Simulation summary

Q: What does r2SCAN give for YRhF6 (R-3, rhombohedral) (T/K = 300)?
A: The lattice thermal conductivity within one 100 nm grain (a) is 1.9 W/(m K), the lattice thermal conductivity within one 100 nm grain (b) is 1.9 W/(m K) and the lattice thermal conductivity within one 100 nm grain (c) is 2.8 W/(m K).

Q: What does r2SCAN give for AuSbO<sub>3</sub> (No. 12) (T/K = 300)?
A: The lattice thermal conductivity within one 100 nm grain (a) is 9.4 W/(m K), the lattice thermal conductivity within one 100 nm grain (b) is 6.2 W/(m K) and the lattice thermal conductivity within one 100 nm grain (c) is 9.2 W/(m K).

Q: What does r2SCAN+U give for CaMnTeO<sub>6</sub> (No. 149) (T/K = 600)?
A: The lattice thermal conductivity within one 100 nm grain (a) is 6.0 W/(m K), the lattice thermal conductivity within one 100 nm grain (b) is 6.0 W/(m K) and the lattice thermal conductivity within one 100 nm grain (c) is 2.3 W/(m K).

Task: estimate the r2SCAN result for Sr<sub>2</sub>NCl (strontium nitride chloride) (No. 166) (T/K = 300).
Answer: lattice thermal conductivity within one 100 nm grain (a) 4.2 W/(m K), lattice thermal conductivity within one 100 nm grain (b) 4.2 W/(m K) and lattice thermal conductivity within one 100 nm grain (c) 1.8 W/(m K)

Q: What does r2SCAN give for Ba3WO6 (P-1) (at 300 K)?
A: The lattice thermal conductivity within one 100 nm grain (a) is 1.2 W/(m K), the lattice thermal conductivity within one 100 nm grain (b) is 0.78 W/(m K) and the lattice thermal conductivity within one 100 nm grain (c) is 1.1 W/(m K).

Q: What does r2SCAN give for AgBi2O4 (P4/ncc) (at 600 K)?
A: The lattice thermal conductivity within one 100 nm grain (a) is 1.5 W/(m K), the lattice thermal conductivity within one 100 nm grain (b) is 1.5 W/(m K) and the lattice thermal conductivity within one 100 nm grain (c) is 2.0 W/(m K).

Q: What does r2SCAN+U give for AgCrO2 (P2/c) (at 300 K)?
A: The lattice thermal conductivity within one 100 nm grain (a) is 18 W/(m K), the lattice thermal conductivity within one 100 nm grain (b) is 27 W/(m K) and the lattice thermal conductivity within one 100 nm grain (c) is 28 W/(m K).

Task: estimate the r2SCAN result for olivine-type NaTmGeO<sub>4</sub> (T/K = 300).
Answer: lattice thermal conductivity within one 100 nm grain (a) 2.7 W/(m K), lattice thermal conductivity within one 100 nm grain (b) 4.3 W/(m K) and lattice thermal conductivity within one 100 nm grain (c) 3.0 W/(m K)

Task: estimate the r2SCAN result for NiGaV<sub>3</sub>Se<sub>8</sub> (No. 160) (T/K = 300).
Answer: lattice thermal conductivity within one 100 nm grain (a) 1.9 W/(m K), lattice thermal conductivity within one 100 nm grain (b) 1.9 W/(m K) and lattice thermal conductivity within one 100 nm grain (c) 1.2 W/(m K)

Q: What does r2SCAN give for Dy2HfS5 (Pnma) (at 600 K)?
A: The lattice thermal conductivity within one 100 nm grain (a) is 1.1 W/(m K), the lattice thermal conductivity within one 100 nm grain (b) is 1.5 W/(m K) and the lattice thermal conductivity within one 100 nm grain (c) is 1.5 W/(m K).

Task: estimate the r2SCAN result for LaZrO<sub>2</sub>N (No. 62) (T/K = 600).
Answer: lattice thermal conductivity within one 100 nm grain (a) 1.7 W/(m K), lattice thermal conductivity within one 100 nm grain (b) 2.2 W/(m K) and lattice thermal conductivity within one 100 nm grain (c) 1.8 W/(m K)

Task: estimate the r2SCAN result for BaTaF7 (P21/m, monoclinic) (T/K = 300).
Answer: lattice thermal conductivity within one 100 nm grain (a) 0.68 W/(m K), lattice thermal conductivity within one 100 nm grain (b) 0.74 W/(m K) and lattice thermal conductivity within one 100 nm grain (c) 0.83 W/(m K)

Task: estimate the r2SCAN+rVV10 result for BaGd<sub>2</sub>Te<sub>4</sub> (No. 62) (T/K = 300).
Answer: lattice thermal conductivity within one 100 nm grain (a) 0.72 W/(m K), lattice thermal conductivity within one 100 nm grain (b) 1.8 W/(m K) and lattice thermal conductivity within one 100 nm grain (c) 0.83 W/(m K)

Q: What does r2SCAN give for perite (PbBiO<sub>2</sub>Cl) (T/K = 300)?
A: The lattice thermal conductivity within one 100 nm grain (a) is 3.0 W/(m K), the lattice thermal conductivity within one 100 nm grain (b) is 0.67 W/(m K) and the lattice thermal conductivity within one 100 nm grain (c) is 3.2 W/(m K).

Q: What does r2SCAN give for K<sub>2</sub>Zn<sub>2</sub>Be<sub>2</sub>Si<sub>3</sub>O<sub>11</sub> (No. 74) (T/K = 300)?
A: The lattice thermal conductivity within one 100 nm grain (a) is 2.5 W/(m K), the lattice thermal conductivity within one 100 nm grain (b) is 2.1 W/(m K) and the lattice thermal conductivity within one 100 nm grain (c) is 1.4 W/(m K).

Task: estimate the r2SCAN+U result for BiCoO(AsO<sub>4</sub>) (No. 2) (T/K = 600).
Answer: lattice thermal conductivity within one 100 nm grain (a) 1.5 W/(m K), lattice thermal conductivity within one 100 nm grain (b) 1.4 W/(m K) and lattice thermal conductivity within one 100 nm grain (c) 1.6 W/(m K)